r²SCAN gives CrSi (space group P213) a volume of the unit cell (8 atoms) of 98.64 Å³.